DFT results

| Formula | Symmetry | System | Functional | Remark | Result |
|---|---|---|---|---|---|
| cubic NaCl (110) on top of orthorhombic P (010) | - | - | r2SCAN+rVV10 with HSE06 band edges | - | VBO (NaCl relative to P) -3.00 eV; CBO (NaCl relative to P) 3.29 eV |
| YbP5O14 | C2/c | - | r²SCAN | - | onset of opposite-spin states below the top of the valence band 0.19 eV; E$_{CBM}$(opposite spin) − E$_{CBM}$ 4.94 eV |
| ErMoO4F | P21/c | Mo on Er's site | r2SCAN with HSE06 band edges | further charges may be stable | emission bandwidth at 300 K for electron capture by a center of charge +2 0.62 eV |
| scandium niobium silicide (ScNbSi$_2$) | P2/c | - | HSE | - | calculated E$_g$ 0.00 eV |